We ran r²SCAN on Rb3Au8Sn6 (C2/m, monoclinic) and found that its total magnetic moment is 0.00 μB per formula unit.
We ran r²SCAN on Sc2Zr3CoNi4Sn5 (C2, monoclinic) (remark: the magnetic order is undecided) and found that its M_tot per f.u. is 1.96 μ_B.
When AcPdSi3 (I4mm, tetragonal) is calculated with r²SCAN, the net moment is 0.00 μB/formula unit.
When KMgZrF7 (Cmcm) is calculated with r²SCAN, the magnetic moment is 0.00 μB/formula unit.
When La3Ru2Cu2Zn4 (Immm, orthorhombic) is calculated with r²SCAN, the magnetic moment per formula unit is 0.00 μB.
When LiBa2As (P63/mmc, hexagonal) is calculated with PBE, the total magnetic moment is 0.35 μB per formula unit.
We ran r2SCAN+rVV10 on Zn2Ga2Te3Cl4 (P1, triclinic) and found that its total magnetic moment per formula unit is 0.00 μB.
We ran PBE on Sc3Si2 (P4/mbm) and found that its net magnetic moment is 0.00 μB per formula unit.
When Mg2ZnN2 (I4/mmm, tetragonal) is calculated with r²SCAN, the total magnetic moment is 0.00 μB per formula unit.
We ran optB86b-vdW on Pt2TeSe (R3m, rhombohedral) and found that its M_tot per f.u. is 0.00 μ_B.
We ran r2SCAN+rVV10 on RbMgI3 (P63/mmc, hexagonal) and found that its net moment is 0.00 μB/formula unit.
We ran r²SCAN on orthorhombic GdVO3 (remark: not the ground state) and found that its total spin moment is 9.0 μB/formula unit.
When SrNi3Cd5 (I4mm) is calculated with r²SCAN (remark: the magnetic order is undecided), the M_tot per f.u. is 0.17 μ_B.
When FeNiZn4Cd2 (P4/mmm, tetragonal) is calculated with PBEsol (remark: another spin order may be lower), the magnetic moment per formula unit is 2.18 μB.
When Ir4Zn3Al (Im-3m, cubic) is calculated with r²SCAN, the total spin moment is 0.00 μB per formula unit.
We ran r2SCAN+U on MnInTeO6 (Pc) and found that its net magnetic moment is 0.00 μB/formula unit.
We ran HSE03 on cubic CoSe2 (Pa-3, cubic) and found that its total magnetic moment is 0.98 μB per formula unit.
We ran LDA (VWN) on TaNbMn4 (F-43m, cubic) (remark: doubtful) and found that its net moment per formula unit is 0.00 μB.
We ran r²SCAN on EuGdAl3O7 (P21) and found that its total spin moment per formula unit is 0.00 μB.
When Ca2Cu(PO4)2 (P-1) is calculated with r2SCAN+U, the total spin moment is 1.00 μB/formula unit.
When LaTiAl2O6 (P-3m1, trigonal) is calculated with PBEsol (remark: another spin order may be lower), the total magnetic moment is 1.0 μB/formula unit.
When MoMn3Ge4 (R3) is calculated with PBEsol (remark: another spin order may be lower), the total magnetic moment is 6.05 μB per formula unit.
We ran r2SCAN+U on Lu3CuO6 (P-1) and found that its net magnetic moment is 0.00 μB per formula unit.
When Yb2CoNi3Si4 (C222, orthorhombic) is calculated with r2SCAN+SOC (remark: 4f moments left out; another spin order may be lower), the M_tot per f.u. is 1.05 μ_B.
We ran r²SCAN on Ra2TiSnO6 (P63mc) and found that its M_tot per f.u. is 0.00 μ_B.
We ran PBE on KCrP2S7 (C2, monoclinic) (remark: other calculations of this phase find no net moment) and found that its net moment per formula unit is 3.00 μB.
When SrNbO3 (P21/c, monoclinic) is calculated with r²SCAN, the net magnetic moment is 0.00 μB per formula unit.
We ran r²SCAN on InAl4N5 (P21, monoclinic) and found that its magnetic moment is 0.00 μB/formula unit.
When Mo3OsPt2 (Pmma) is calculated with r²SCAN, the total magnetic moment is 0.00 μB/formula unit.
When GdAsO (Imm2, orthorhombic) is calculated with r²SCAN, the magnetic moment per formula unit is 0.00 μB.
We ran r²SCAN on HfNi14Al (P4/mmm, tetragonal) and found that its total magnetic moment is 6.77 μB per formula unit.
We ran r2SCAN+rVV10 on Sr2N (R-3m, rhombohedral) and found that its total magnetic moment is 0.00 μB/formula unit.